Calculated properties

r2SCAN and r2SCAN+U run on Co1 In1 O6 Te1 in #149 finished: refractive indices for light polarised (across c) = 2.320, refractive indices for light polarised (along c) = 2.042
DFT (r2SCAN) run on Sn2IF3 in C2221 finished: refractive indices for light polarised (along a) = 2.194, refractive indices for light polarised (along b) = 1.989, refractive indices for light polarised (along c) = 2.160
DFT (r2SCAN) run on ordered AlSb0.5P0.5 in #115 finished: refractive indices for light polarised (across c) = 2.969, refractive indices for light polarised (along c) = 3.016
DFT (r2SCAN) run on Pb4TiO6 (lead titanium oxide) in #9 finished: refractive indices for light polarised (along b) = 2.191, refractive indices for light polarised (at θ = 55° from z and φ = 180° from x) = 2.277, refractive indices for light polarised (at θ = 35° from z and φ = 0° from x) = 2.298
r2SCAN and r2SCAN+rVV10 run on Ba1 O1 Te1 Zn1 in #186 finished: refractive indices for light polarised (across c) = 2.450, refractive indices for light polarised (along c) = 2.141
DFT (r2SCAN) run on Rb-struvite (RbMgPO4·6H2O) finished: refractive indices for light polarised (along a) = 1.504, refractive indices for light polarised (along b) = 1.507, refractive indices for light polarised (along c) = 1.506
DFT (r2SCAN) run on Al2CO (aluminium monoxycarbide) in #122 finished: refractive indices for light polarised (across c) = 2.265, refractive indices for light polarised (along c) = 2.228; vs experimental value: Al2CO (hexagonal, P63mc): refractive index 2.11 (at 589 nm, in the basal plane), refractive index 2.16 (at 589 nm, along c)
r2SCAN and r2SCAN+rVV10 run on MgCdTe2 in Pmn21 finished: refractive indices for light polarised (along a) = 2.449, refractive indices for light polarised (along b) = 2.435, refractive indices for light polarised (along c) = 2.458